{"compound": "Sc4SbS4", "space_group": "I4/m", "method": "SevenNet-0 (machine-learned potential)", "cell volume (Z = 2) [Å³]": 388.8, "volume per atom [Å³]": 21.60}
{"compound": "HfW2GeO8", "space_group": "P4/mmm", "method": "SevenNet-l3i5 (machine-learned potential)", "volume of the conventional unit cell (12 atoms) [Å³]": 126.1, "volume per atom [Å³]": 10.50}